Calculated properties

According to DFT-r2SCAN, Ba₄IrGa₃ (Pmm2, No. 25) has a cell volume per atom of 33 A^3/atom. At the HSE06+D3 level, In₇Sb₂₅S₄₈ (Cm, No. 8) (spin polarization neglected) shows a cell volume per atom of 24 A^3/atom. According to HSEsol, Rb₃RhH₆ (Fm3̄m, No. 225) has a cell volume per atom of 16 A^3/atom. According to DFT-r2SCAN, Zr2TiGa2 (Immm) has a cell volume per atom of 19 A^3/atom.